| crystal | space group | method | thermal expansion along c at 300 K by a learned potential [10⁻⁶/K] |
|---|---|---|---|
| MgAl6SnSb8 | P-42m | a learned potential, quasi-harmonic to first order, on a structure that the potential relaxed and DFT didn't | 4.1 |